According to r2SCAN, Ba₂Cu₃O₄Cl₂ in I4/mmm has a modulus of rigidity (G) of 26.4 GPa, an elastic modulus of 68.7 GPa, a Poisson ratio of 0.30, a mass density of 4.66 g/cm^3, a modulus of hydrostatic compression of 38.7 GPa and a Ranganathan–Ostoja-Starzewski anisotropy index of 3.0.
At the r2SCAN+rVV10 level, Y₂Ru₃Ge₅ in Ibam shows a modulus of rigidity (G) of 79 GPa and an elastic modulus of 202 GPa.
At the r2SCAN level, Rh2SiBi in Pmc21 shows a modulus of rigidity (G) of 62.3 GPa, an elastic modulus of 163 GPa, a Poisson ratio of 0.31, a mass density of 10.4 g/cm^3, a modulus of hydrostatic compression of 142 GPa and a Ranganathan–Ostoja-Starzewski anisotropy index of 0.38.
At the r2SCAN+rVV10 level, SnTe2 in P-3m1 shows a modulus of rigidity (G) of 11.1 GPa, an elastic modulus of 29.0 GPa, a Poisson ratio of 0.31, a mass density of 6.42 g/cm^3, a modulus of hydrostatic compression of 16.8 GPa and a Ranganathan–Ostoja-Starzewski anisotropy index of 4.3.